[r²SCAN] Zr2Ni2Ge in P4/mbm: average interband ε₂ between 800 and 2500 nm = 38
[r²SCAN] HfRuSi2 in Immm: average interband ε₂ between 800 and 2500 nm = 36
[r²SCAN] TiPd6Au2 in C2/m: average interband ε₂ between 800 and 2500 nm = 57
[r²SCAN] Rh5ZnGa6 in Immm: average interband ε₂ between 800 and 2500 nm = 28
[r2SCAN+rVV10] Ba4Ge2Bi5 in P2/m: average interband ε₂ between 800 and 2500 nm = 23
[r²SCAN] Mg₃Au₄ in I4/mmm: average interband ε₂ between 800 and 2500 nm = 40
[r²SCAN] Y₃AgIn₃Ge₂ in P-62m: average interband ε₂ between 800 and 2500 nm = 37
[r²SCAN] Sc3PdGaAl2Ge2 in Amm2: average interband ε₂ between 800 and 2500 nm = 23
[r²SCAN] Cu₂Au₈Al₃ in Cmmm: average interband ε₂ between 800 and 2500 nm = 56
[r²SCAN] ZrRuAl in Pnma: average interband ε₂ between 800 and 2500 nm = 45
[r²SCAN] SrIr₂Zn₂ in I4/mmm: average interband ε₂ between 800 and 2500 nm = 22
[r²SCAN] Ta3NiB3 in Cmcm: average interband ε₂ between 800 and 2500 nm = 33
[r²SCAN] Ca₂AgGa₆Sn in P-4m2: average interband ε₂ between 800 and 2500 nm = 29
[r²SCAN] Mn₂FeAl₃ in P4/mmm: average interband ε₂ between 800 and 2500 nm = 37
[r²SCAN] β-MgAgSb in P4/nmm: average interband ε₂ between 800 and 2500 nm = 4.5
[r²SCAN] Ti₄VCo₅ in P4/mmm: average interband ε₂ between 800 and 2500 nm = 20
[r²SCAN] Ti₃Mo₃B₄ in Amm2: average interband ε₂ between 800 and 2500 nm = 31
[r²SCAN] NbCoPd in Cmcm: average interband ε₂ between 800 and 2500 nm = 32
[r2SCAN+rVV10] CaSb₂P in P4mm: average interband ε₂ between 800 and 2500 nm = 10
[r²SCAN] LiSrPdP₂ in I-4m2: average interband ε₂ between 800 and 2500 nm = 5.8
[r²SCAN] Hf6AuAs2 in P-62m: average interband ε₂ between 800 and 2500 nm = 29
[r²SCAN] Ag₉Zn₂In in P4/mmm: average interband ε₂ between 800 and 2500 nm = 22
[r²SCAN] Hf₂Ni₂Ga in Cmmm: average interband ε₂ between 800 and 2500 nm = 36
[r²SCAN] Ca₄Zn₂Ga in R-3m: average interband ε₂ between 800 and 2500 nm = 41
[r²SCAN] ordered RuSn₀.₅Ge₀.₅ in P4/mmm: average interband ε₂ between 800 and 2500 nm = 24
[r²SCAN] YPd₂ in P6/mmm: average interband ε₂ between 800 and 2500 nm = 13
[r²SCAN] BaNiGe in Pnma: average interband ε₂ between 800 and 2500 nm = 30
[r²SCAN] SrAgSi₂ in Cmcm: average interband ε₂ between 800 and 2500 nm = 24
[r²SCAN] HoRu2Ge2 in I4/mmm: average interband ε₂ between 800 and 2500 nm = 22
[r²SCAN] LaGaAl in C2/m: average interband ε₂ between 800 and 2500 nm = 38
[r2SCAN+rVV10] La₆GeSb₂S₃ in C2/m: average interband ε₂ between 800 and 2500 nm = 4.5
[r²SCAN] Ti₃Pd₃GeSi₂ in P-62m: average interband ε₂ between 800 and 2500 nm = 36